Simulation summary

compound & space group & method & result \\
\hline
Ga$_{2}$MnRh$_{4}$V & P4/mmm & r2SCAN & size of the Mn NMR quadrupolar coupling C$_{Q}$ 0.900 MHz; highest Mn NQR frequency 0.270 MHz; principal component of the electric field gradient at the rhodium site 3.70 ×10²¹ V/m²; electric field gradient asymmetry η at the rhodium nucleus 0.11 \\
Ga$_{4}$Ir$_{2}$MgRu & R$\bar{3}$m & r2SCAN & size of the Ru NMR quadrupolar coupling C$_{Q}$ 13.0 MHz; highest Ru NQR frequency 3.89 MHz \\
BaF$_{6}$Zn & R$\bar{3}$m & r2SCAN & size of the Zn NMR quadrupolar coupling C$_{Q}$ 1.39 MHz; highest Zn NQR frequency 0.417 MHz; principal component of the electric field gradient at the fluorine site 21.2 ×10²¹ V/m²; electric field gradient asymmetry η at the fluorine nucleus 0.18 \\
Pt2GaCrO8 & Cmmm & r2SCAN & size of the Cr NMR quadrupolar coupling C$_{Q}$ 24.1 MHz; highest Cr NQR frequency 13.1 MHz \\
AgNScZr$_{2}$ & P4/mmm & r2SCAN & size of the N NMR quadrupolar coupling C$_{Q}$ 0.297 MHz; highest N NQR frequency 0.222 MHz \\
B$_{2}$BiCa$_{2}$Rh$_{5}$ & P4/mbm & r2SCAN & size of the B NMR quadrupolar coupling C$_{Q}$ 0.574 MHz; highest B NQR frequency 0.325 MHz; principal component of the electric field gradient at the bismuth site 43.2 ×10²¹ V/m²; electric field gradient asymmetry η at the bismuth nucleus 0.00; size of the Bi NMR quadrupolar coupling C$_{Q}$ 441 MHz; highest Bi NQR frequency 73.5 MHz \\
Ca$_{5}$Cu$_{2}$Zn & I4/mcm & r2SCAN & size of the Zn NMR quadrupolar coupling C$_{Q}$ 3.63 MHz; highest Zn NQR frequency 1.09 MHz \\
ZnB2O4 & C2/c & r2SCAN & size of the B NMR quadrupolar coupling C$_{Q}$ 0.507 MHz; highest B NQR frequency 0.276 MHz \\
Rb2CuCr4O14·2H2O & P-1 & r²SCAN+U & size of the Cu NMR quadrupolar coupling C$_{Q}$ 102 MHz; highest Cu NQR frequency 52.2 MHz \\
Ca$_{2}$Cu$_{3}$Ge$_{4}$Pd & P$\bar{4}$m2 & r2SCAN & size of the Pd NMR quadrupolar coupling C$_{Q}$ 32.1 MHz; highest Pd NQR frequency 9.62 MHz \\
BiNa$_{6}$O$_{6}$Rb & R$\bar{3}$m & r2SCAN & size of the Na NMR quadrupolar coupling C$_{Q}$ 4.66 MHz; highest Na NQR frequency 2.63 MHz; principal component of the electric field gradient at the bismuth site 3.16 ×10²¹ V/m²; electric field gradient asymmetry η at the bismuth nucleus 0.00; size of the Bi NMR quadrupolar coupling C$_{Q}$ 32.2 MHz; highest Bi NQR frequency 5.37 MHz \\
Ca2Ni3Ga & P63/mmc & r2SCAN & size of the Ni NMR quadrupolar coupling C$_{Q}$ 13.6 MHz; highest Ni NQR frequency 6.96 MHz; principal component of the electric field gradient at the gallium site -4.51 ×10²¹ V/m²; electric field gradient asymmetry η at the gallium nucleus 0.00; size of the Ga NMR quadrupolar coupling C$_{Q}$ 18.6 MHz; highest Ga NQR frequency 9.32 MHz \\
BaAuZn & C2/m & r2SCAN & size of the Zn NMR quadrupolar coupling C$_{Q}$ 11.4 MHz; highest Zn NQR frequency 3.42 MHz \\
BaCu$_{2}$S$_{3}$ & Immm & r2SCAN & size of the Cu NMR quadrupolar coupling C$_{Q}$ 33.7 MHz; highest Cu NQR frequency 17.1 MHz \\
GeY$_{2}$Zn & P2$_{1}$/m & r2SCAN & size of the Ge NMR quadrupolar coupling C$_{Q}$ 9.10 MHz; highest Ge NQR frequency 1.52 MHz \\
MgNiAl5 & P4/mmm & r2SCAN & size of the Ni NMR quadrupolar coupling C$_{Q}$ 2.98 MHz; highest Ni NQR frequency 1.49 MHz \\
Ca2LaSi4 & Immm & r2SCAN & size of the La NMR quadrupolar coupling C$_{Q}$ 22.8 MHz; highest La NQR frequency 4.75 MHz \\
As$_{4}$InPd$_{3}$Sr$_{2}$ & P$\bar{4}$m2 & r2SCAN & size of the In NMR quadrupolar coupling C$_{Q}$ 46.1 MHz; highest In NQR frequency 7.68 MHz \\
C$_{17}$H$_{15}$BrOS & P2$_{1}$ & r²SCAN+rVV10 & size of the S NMR quadrupolar coupling C$_{Q}$ 46.6 MHz; highest S NQR frequency 24.7 MHz; principal component of the electric field gradient at the bromine site 72.7 ×10²¹ V/m²; electric field gradient asymmetry η at the bromine nucleus 0.09; size of the Br NMR quadrupolar coupling C$_{Q}$ 542 MHz; highest Br NQR frequency 272 MHz \\
Sr2Pd5In4 & Fmmm & r2SCAN & size of the In NMR quadrupolar coupling C$_{Q}$ 262 MHz; highest In NQR frequency 43.0 MHz \\
CaMg$_{2}$Sr$_{4}$ & R$\bar{3}$m & r2SCAN & size of the Mg NMR quadrupolar coupling C$_{Q}$ 2.75 MHz; highest Mg NQR frequency 0.826 MHz \\
Ce2EuS2F4 & I4/mmm & r2SCAN & size of the S NMR quadrupolar coupling C$_{Q}$ 4.01 MHz; highest S NQR frequency 2.01 MHz; principal component of the electric field gradient at the fluorine site -1.80 ×10²¹ V/m²; electric field gradient asymmetry η at the fluorine nucleus 0.25 \\
Cl$_{4}$I$_{2}$TeTl$_{2}$ & I4/m & r²SCAN+rVV10 & size of the I NMR quadrupolar coupling C$_{Q}$ 799 MHz; highest I NQR frequency 240 MHz; principal component of the electric field gradient at the chlorine site 16.0 ×10²¹ V/m²; electric field gradient asymmetry η at the chlorine nucleus 0.14; size of the Cl NMR quadrupolar coupling C$_{Q}$ 31.7 MHz; highest Cl NQR frequency 15.9 MHz \\
C$_{10}$H$_{12}$Cl$_{2}$CuO$_{6}$ & C2/c & r²SCAN+rVV10 & size of the Cl NMR quadrupolar coupling C$_{Q}$ 72.5 MHz; highest Cl NQR frequency 36.3 MHz \\